At the r2SCAN+D3(BJ) level, cubic hafnium diselenide (space group Pa-3) shows a unit cell volume (12 atoms) of 279.9 Å³.
According to r2SCAN meta-GGA, monoclinic Al4Nb2O24SnTa2Ti3 (space group Pm) has a unit cell volume (36 atoms) of 376.6 Å³.